r²SCAN predicts that cubic Y17Al12 [No. 217] has an electron population outside the atomic regions per formula unit of 0.80. r²SCAN+rVV10 predicts that cubic Co7Ga [No. 225] has an atomic volume of 11.1 Å^3/atom. r²SCAN+rVV10 predicts that monoclinic CaAgCl3 [No. 12] has an effective electron mass at 2° to the a direction of 0.56 m_e, an electron effective mass along b of 0.58 m_e and an electron effective mass along a direction 2° from the reciprocal axis c* of 0.72 m_e. r²SCAN+rVV10 with HSE06 band edges predicts that the Sr2NI(0001)/CuGaSe2(101) interface has a barrier height for holes going from the film to the substrate of -0.716 eV and a barrier height for electrons going from the substrate to the film of 0.719 eV. r²SCAN+rVV10 with HSE06 band edges gives LuPd(110) deposited on Sc2Te3(001) (remark: this method failed a lab check: a barrier's change between two metals on one substrate) a Schottky barrier Φ_n of 0.12 eV and a Schottky barrier Φ_p of 0.21 eV. HSE06 predicts that Be on In's site in zinc-blende InP [F-43m] has a (0/1-) level relative to the valence band maximum of 0.04 eV and a (0/1-) level's depth below the conduction band minimum of 1.37 eV. Measurements on InP (F-43m) find a defect level above the valence band of 41 meV (for Be, acceptor, cation site, photoluminescence). r²SCAN+rVV10 predicts that NbSeI [R3m] has a mean Bader atomic volume of niobium of 14.9 Å³, a mean Bader atomic volume of selenium of 28.6 Å³ and a mean Bader atomic volume of iodine of 36.0 Å³. r²SCAN+D3(BJ) predicts that an ultrathin sheet of monoclinic ordered GaTe0.5Se0.5 [No. 12] (thickness of 3 layers) has an energy of cleavage of 0.26 J m⁻². rMS-RPBEl predicts that β-V2O5 [No. 11] ([010] axis strained uniaxially by +3%) has a calculated electronic band gap of 1.59 eV. When unstrained V2O5 (Pmmn) is measured, the band gap is 2.24 eV (single crystal, semiconducting state). HSE06 predicts that tetragonal EuBi2O4I [No. 123] has a calculated electronic band gap of 2.13 eV. r²SCAN+rVV10 gives hexagonal Cs3OAt [No. 194] an energy above the hull (EAH) of 0.0 meV atom⁻¹, a mass density of 5.15 g/cc and a formation enthalpy with spin-orbit coupling of -1.393 eV atom⁻¹. PBEsol+SOC predicts that tetragonal Zr2IrSi2 [No. 127] has a ⟨v_F²⟩^(1/2) of 0.24 ×10⁶ m/s, a ħω_ln of 18 meV, a coupling-weighted RMS phonon energy of 24 meV, a λ⟨ω²⟩ of 210 meV², an energy below which phonons contribute 50% of the EPC constant λ of 17 meV and an energy of the highest-frequency phonon mode of 58 meV.